ordered zinc-blende InGaAs₂ [P-4m2], interstitial vanadium diffusion, q = +2, unpaired electrons: 3; DFT (r2SCAN); migration energy in the (0 0 1) plane: 1.04 eV; upper-bound migration barrier for 3D percolation: 1.22 eV
ScAlCO(01-12) [R-3m]; DFT (r2SCAN); *H₂O adsorption energy ΔE from r2SCAN: -0.82 eV
AmZn₅ [P6/mmm]; DFT (r2SCAN); interband part of Im ε(ω) at a photon energy of 0.5 eV: 63; interband part of Im ε(ω) at a photon energy of 0.75 eV: 66; interband part of Im ε(ω) at a photon energy of 1 eV: 46; interband part of Im ε(ω) at a photon energy of 1.25 eV: 28; interband part of Im ε(ω) at a photon energy of 1.5 eV: 21; interband part of Im ε(ω) at a photon energy of 2 eV: 22
Rh2PdIn3 [P4/mmm]; DFT (r2SCAN); real part of the dielectric function at 633 nm: -2.2; ε″(633 nm): 11
VHO [F-43m]; DFT (r2SCAN); hole effective density of states (Nv) at 300 K: 6.4e+19 cm⁻³; ΔE to next VB (same spin): 0.33 eV; energy distance to the opposite-spin VBM: 1.52 eV
film of FeSi(110) on AlSb(110); r2SCAN+rVV10 with HSE06 band edges; valence band discontinuity ΔEv (positive if higher in FeSi): 0.06 eV; conduction band discontinuity ΔEc (positive if higher in FeSi): -0.04 eV
germanium nitride [P31c], Mn(Ge) center; r2SCAN, against HSE06's band edges; donor transition level below the conduction band minimum: 2.43 eV; acceptor CTL w.r.t. VBM: 2.23 eV; deepest defect level measured from the nearest band edge: 1.57 eV
Rh(001)/Si-terminated La₂SiO₅(010); r2SCAN+rVV10 (remark: this method failed a lab check: a work of adhesion's change between two substrates); ideal work of separation: 1.13 J/m²; work of adhesion (lesser of the work of separation and twice the metal surface energy): 1.13 J/m²; wetting angle θ: 129 °
CaZnIn [P31m], neutral v(In) center (next to 6 Ca and 3 Zn), 27-atom host supercell; DFT-LDA; D(E) averaged from about 0.4 eV below to about 0.4 eV above EF: 0.555 states/eV per atom
CaRhSb2 [P4/nmm]; DFT (r2SCAN); optical reflectivity R at 450 nm: 45 %; optical reflectivity R at 550 nm: 61 %; optical reflectivity R at 633 nm: 58 %; optical reflectivity R at 650 nm: 58 %
Na₃Y₂ScSe₆ [C2/m], 600 K; r2SCAN+rVV10; lattice contribution to the thermal conductivity parallel to a: 2.2 W m⁻¹ K⁻¹; κL,b: 2.0 W m⁻¹ K⁻¹; lattice thermal conductivity along the c axis: 1.1 W m⁻¹ K⁻¹
K₂PrIO₆ [Fm-3m]; hybrid DFT (HSE06) (remark: 4f levels left out); calculated smallest valence-to-conduction band separation at the same k-point: 4.26 eV; bandgap calculated with spin–orbit coupling (SOC): 4.23 eV; calculated smallest direct gap including spin–orbit coupling (SOC): 4.26 eV